Calculated properties

PBEsol predicts that a tantalum-for-vanadium substitution in Sr2V2O7 in C2/m (on 1 of 6 sublattice sites) has a substitution energy E_sub of -0.81 eV.
r2SCAN predicts that ScZr3Sb2 in I4mm (calculated at 300 K) has a cubic-to-harmonic force ratio in percent at classical thermal displacements of 14, a percent 4-phonon contribution to τ⁻¹ of heat-carrying phonons of 7 and a coherence contribution to lattice thermal conductivity in percent of 2.
r2SCAN predicts that LiBa3TaO6 in R-3c has a B/G of 2.96, a compressional wave velocity of 4.54 km/s, a transverse elastic wave velocity vt of 2.19 km/s, a mean sound velocity vm of 2.46 km/s, a T_Debye of 290 K and a lower limit of lattice thermal conductivity of 0.78 W/mK.
r2SCAN gives MgSnGeO5 in C2/c a convex hull distance ΔE_hull of 105 meV atom⁻¹, a cohesive energy Ec of 4.95 eV/atom, a crystal density of 5.16 g/cm^3 and a formation energy with SOC of -2.062 eV/atom.